Calculations on UTa2O8 (C2/m) with r²SCAN yield a calculated Eg of 2.42 eV. Calculations on orthorhombic copper germanide (-1.5% (001) biaxial strain) with PET-OMat-S (machine-learned potential) yield a lowest optical-branch frequency at the BZ center (negative for an imaginary mode) of 92.20 cm^-1. Calculations on claudetite II (arsenic trioxide) with r2SCAN and r2SCAN+rVV10 yield a clamped-ion dielectric permittivity ε(∞) of 3.67, an ionic dielectric constant of 3.58, a refractive index (RI) of 1.92, a birefringence magnitude of 0.186, a sub-gap reflectivity R of 0.099 and an electronic polarizability αe of 8.99 Å³ per formula unit. Measurements on it find a refractive index of 1.92 (claudetite) and a size of the birefringence of 0.14 (claudetite, greatest minus least index). Calculations on ScNi2Rh (P4/mmm, no. 123) with r²SCAN yield a R(450 nm) of 59 %, a R(550 nm) of 55 %, a R(633 nm) of 54 % and a R(650 nm) of 53 %.